Calculated properties

Sr3PdAs4 [#71], -1.2% equibiaxial strain in (001) | PBEsol | lowest Γ-point phonon frequency excluding acoustic modes (imaginary reported as negative) 55.02 cm^-1
In2TeSe [Cm] | r2SCAN+rVV10 | bulk elastic modulus 25 GPa
La3In2Ga3O12 [Ia-3d] | r2SCAN | one-dimensional r.m.s. amplitude of vibration of lanthanum atoms at 298 K 0.068 Å | one-dimensional r.m.s. amplitude of vibration of indium atoms at 298 K 0.065 Å | one-dimensional r.m.s. amplitude of vibration of gallium atoms at 298 K 0.066 Å | one-dimensional r.m.s. amplitude of vibration of oxygen atoms at 298 K 0.078 Å
Mg4Cd2Te3S3 [P1] | r2SCAN+D3(BJ)-ATM | ΔH_f -1.11 eV per atom
InAl2GaAs2Sb2 [#6] | HSE06 | ΔH_f -0.36 eV per atom
La10CuAu [#139] | AM05 (remark: doubtful: it includes the strain energy of another functional's geometry) | ΔH_f -0.11 eV per atom
Pd6In5Sn [#65] | r2SCAN | minimum Pd–In interatomic distance 2.82 Å | minimum Pd–Sn interatomic distance 2.83 Å
Lu2Ti2O7(110) deposited on ZnAl2S4(110) | r2SCAN+rVV10 | work of separation (WoS) 0.81 J/m2 | shortest interfacial contact distance 1.77 Å | interface dipole Δ -1.50 eV
hcp elemental silver [#194], shear strain of +1.5% between the [11-20] and [0001] directions | LDA | lowest Γ-point phonon frequency excluding acoustic modes (imaginary reported as negative) 70.62 cm^-1
WS2(0001)/SrMg2Bi2(0001) heterointerface | r2SCAN+rVV10 with HSE06 band edges | VBO (film relative to the substrate) -1.66 eV | CBO (film relative to the substrate) -0.723 eV
Cs2K2OBr2 [#139] | r2SCAN+rVV10 | electron effective mass in the ab plane 0.39 m_0 | electron effective mass along [001] 0.45 m_0
Na2TlPbCl6 [#146] | HSE06 | calculated E_g 0.80 eV